Computed values

- WSi$_2$O$_6$ (No. 15), (11-1) facet, terminated by O over Si: r2SCAN+U filled surface-state level above E$_v$ 0.23 eV, average surface stress (f$_{xx}$ + f$_{yy}$)/2 (positive in tension) -0.6 N/m
- SrZrF6 (Cmme), (111) surface, ending in F (out of SrF) over F, F, Sr (out of SrF) and ZrF: r2SCAN meta-GGA filled surface-state level above E$_v$ 0.71 eV, average surface stress (f$_{xx}$ + f$_{yy}$)/2 (positive in tension) 0.9 N/m
- Ba$_4$Nb$_2$O$_9$ (No. 176), (10-10) facet, terminated by 2 Ba (out of Ba$_2$Nb$_2$) over 2 O, O, O, 2 Nb (out of Ba$_2$Nb$_2$) and 2 O: r2SCAN meta-GGA filled surface-state level above E$_v$ 0.40 eV, average surface stress (f$_{xx}$ + f$_{yy}$)/2 (positive in tension) 0.7 N/m
- SrCrF6 (C2/m), (100) surface, ending in F over 2 F: r2SCAN+U filled surface-state level above E$_v$ 0.38 eV, energy separation of unfilled surface states below the conduction-band bottom 0.24 eV, average surface stress (f$_{xx}$ + f$_{yy}$)/2 (positive in tension) 0.9 N/m
- magnesium orthovanadate (Mg$_3$V$_2$O$_8$) (No. 64), (130) facet, terminated by O (out of MgO$_2$) over MgO (out of MgVO), a half-occupied layer of O, V (out of MgVO), O, MgO (out of MgO$_2$) and O: r2SCAN meta-GGA filled surface-state level above E$_v$ 1.00 eV, average surface stress (f$_{xx}$ + f$_{yy}$)/2 (positive in tension) 0.2 N/m
- Ba(ClO$_4$)$_2$·3H$_2$O (No. 176), (10-12) facet, terminated by O (out of OH$_2$) over OH (out of ClO$_3$H), ClO$_2$ (out of ClO$_3$H), O, 2 O, 2 H (out of OH$_2$) and Cl: r2SCAN meta-GGA filled surface-state level above E$_v$ 0.62 eV, average surface stress (f$_{xx}$ + f$_{yy}$)/2 (positive in tension) 0.3 N/m
- rubidium dihydrogen phosphite (RbH$_2$PO$_3$) (No. 14), (010) facet, terminated by a half-occupied layer of H over O (out of H$_2$O), RbO, P, O, 2 H (out of H$_2$O), O, a half-occupied layer of H and RbO: r2SCAN meta-GGA filled surface-state level above E$_v$ 0.46 eV, average surface stress (f$_{xx}$ + f$_{yy}$)/2 (positive in tension) 0.1 N/m
- bavsiite (BaVSi$_2$O$_7$), (103) facet, terminated by O over O, O and BaSiO: r2SCAN+U filled surface-state level above E$_v$ 0.69 eV, average surface stress (f$_{xx}$ + f$_{yy}$)/2 (positive in tension) 0.5 N/m